Simulation summary

## orthorhombic Cu2BaSiTe4 (I222)
r2SCAN+rVV10 results
energy above hull (E_hull): 84 meV per atom
cohesive energy of the solid: 3.70 eV atom⁻¹
N(EF): 0.008 per eV per atom
γ_band: 0.16 mJ/(mol K²)
D_calc: 5.45 g cm⁻³
DFT+SOC formation energy: -0.530 eV atom⁻¹

## Rh6Zn5Si (Immm)
r2SCAN results
energy above hull (E_hull): 0.0 meV per atom
cohesive energy of the solid: 4.32 eV atom⁻¹
N(EF): 0.34 per eV per atom
γ_band: 9.5 mJ/(mol K²)
D_calc: 10.26 g cm⁻³

## tetragonal strontium manganese rhodium arsenide Sr2MnRh4As3 (P-4m2)
r2SCAN results
energy above hull (E_hull): 24 meV per atom
cohesive energy of the solid: 4.53 eV atom⁻¹
N(EF): 0.47 per eV per atom
γ_band: 11.2 mJ/(mol K²)
D_calc: 7.78 g cm⁻³

## tetragonal Sc-Pd-Al compound Sc4Pd5Al (P4/mmm)
r2SCAN results
energy above hull (E_hull): 37 meV per atom
cohesive energy of the solid: 4.91 eV atom⁻¹
N(EF): 0.55 per eV per atom
γ_band: 13.0 mJ/(mol K²)
D_calc: 7.15 g cm⁻³

## Ti5Rh (P4/mmm)
r2SCAN results
energy above hull (E_hull): 50 meV per atom
cohesive energy of the solid: 5.09 eV atom⁻¹
N(EF): 0.78 per eV per atom
γ_band: 10.98 mJ/(mol K²)
D_calc: 5.77 g cm⁻³

## LiLa4CuO8 (Cmmm)
r2SCAN results
vibrational entropy at 50 K: 27 J/(mol K)
vibrational entropy at 100 K: 97 J/(mol K)
vibrational entropy at 200 K: 232 J/(mol K)
vibrational entropy at 298 K: 339 J/(mol K)
vibrational entropy at 600 K: 559 J/(mol K)
vibrational entropy at 1000 K: 731 J/(mol K)

## rhombohedral bismuth indium telluride BiInTe2 (R-3m)
PBEsol results
lowest zone-center optical phonon frequency (negative if imaginary): 56.23 cm-1
mean coefficient of linear thermal expansion at T = 300 K: 18.10 ppm/K
average Grüneisen parameter at 300 K: 1.615
CP(T = 300 K): 101.20 J/(mol K)
entropy at 298.15 K: 209.12 J/(mol K)

## tetragonal ordered AlP0.6Sb0.4 (I-4m2)
PET-OMAD-S (machine-learned potential) results
lowest zone-center optical phonon frequency (negative if imaginary): 56.20 cm-1
mean coefficient of linear thermal expansion at T = 300 K: 2.405 ppm/K
average Grüneisen parameter at 300 K: 0.324
CP(T = 300 K): 43.42 J/(mol K)
entropy at 298.15 K: 54.70 J/(mol K)

## rhombohedral CaTi4As6O24 (R-3)
r2SCAN results
Cv(50 K): 98 J/(mol K)
Cv(100 K): 259 J/(mol K)
Cv(200 K): 494 J/(mol K)
Cv(298 K): 623 J/(mol K)
Cv(600 K): 784 J/(mol K)
Cv(1000 K): 836 J/(mol K)

## In2TaF8 (P-1)
r2SCAN+rVV10 results
energy above hull (E_hull): 72 meV per atom
cohesive energy of the solid: 4.79 eV atom⁻¹
N(EF): 0.15 per eV per atom
γ_band: 4.0 mJ/(mol K²)
D_calc: 5.41 g cm⁻³
DFT+SOC formation energy: -2.899 eV atom⁻¹

## MgCd3Se4 (P-43m)
r2SCAN results
mean coefficient of linear thermal expansion at T = 300 K: 4.589 ppm/K
average Grüneisen parameter at 300 K: 0.507
CP(T = 300 K): 190.72 J/(mol K)
entropy at 298.15 K: 321.44 J/(mol K)

## YTiIr2Al (I-4m2)
PBEsol+DMFT results
Sommerfeld coefficient: 9.125 mJ/(mol K²)

## Zr4Pd2In5 (P2/m)
r2SCAN results
energy above hull (E_hull): 52 meV per atom
cohesive energy of the solid: 4.42 eV atom⁻¹
N(EF): 0.47 per eV per atom
γ_band: 12.2 mJ/(mol K²)
D_calc: 8.24 g cm⁻³

## trigonal Sc-Pd-Cu compound Sc3PdCu2 (P-3m1)
r2SCAN results
energy above hull (E_hull): 3 meV per atom
cohesive energy of the solid: 4.48 eV atom⁻¹
N(EF): 0.64 per eV per atom
γ_band: 9.06 mJ/(mol K²)
D_calc: 5.90 g cm⁻³

## La4Rh2Au5 (P2/m)
r2SCAN results
energy above hull (E_hull): 19 meV per atom
cohesive energy of the solid: 4.81 eV atom⁻¹
N(EF): 0.45 per eV per atom
γ_band: 11.8 mJ/(mol K²)
D_calc: 10.86 g cm⁻³
DFT+SOC formation energy: -0.834 eV atom⁻¹

## Co3C (Pnma)
r2SCAN results
vibrational entropy at 50 K: 4.0 J/(mol K)
vibrational entropy at 100 K: 21.2 J/(mol K)
vibrational entropy at 200 K: 60.8 J/(mol K)
vibrational entropy at 298 K: 92.4 J/(mol K)
vibrational entropy at 600 K: 156.0 J/(mol K)
vibrational entropy at 1000 K: 205.6 J/(mol K)

## MgCrF4 (C2/c)
r2SCAN+U results
vibrational entropy at 50 K: 8.4 J/(mol K)
vibrational entropy at 100 K: 32.4 J/(mol K)
vibrational entropy at 200 K: 87.0 J/(mol K)
vibrational entropy at 298 K: 132.6 J/(mol K)
vibrational entropy at 600 K: 226.8 J/(mol K)
vibrational entropy at 1000 K: 300.6 J/(mol K)

## Ba3Ag3Zn8 (Immm)
r2SCAN results
energy above hull (E_hull): 92 meV per atom
cohesive energy of the solid: 2.07 eV atom⁻¹
N(EF): 0.53 per eV per atom
γ_band: 17.4 mJ/(mol K²)
D_calc: 6.32 g cm⁻³

## hexagonal Rh-Pd compound RhPd (P-6m2)
PBEsol+DMFT results
Sommerfeld coefficient: 12.730 mJ/(mol K²)

## CrFe5Ni (R3m)
PBEsol+DMFT results
Sommerfeld coefficient: 59.885 mJ/(mol K²)

## CoNiCu2 (R3m), (11-20) surface, 3.7 Å film
PBEsol+DMFT results
Sommerfeld coefficient: 112.68 mJ/(mol K²)

## hexagonal vanadium molybdenum sulfide V4MoS8 (P6_3/mmc)
r2SCAN results
Cv(50 K): 29 J/(mol K)
Cv(100 K): 113 J/(mol K)
Cv(200 K): 230 J/(mol K)
Cv(298 K): 276 J/(mol K)
Cv(600 K): 311 J/(mol K)
Cv(1000 K): 320 J/(mol K)

## NbHgI4 (C2/m)
PBEsol+DMFT results
Sommerfeld coefficient: 14.208 mJ/(mol K²)

## Y2NiSi3 (P6/mmm)
r2SCAN results
energy above hull (E_hull): 0.0 meV per atom
cohesive energy of the solid: 5.38 eV atom⁻¹
N(EF): 0.37 per eV per atom
γ_band: 5.28 mJ/(mol K²)
D_calc: 4.81 g cm⁻³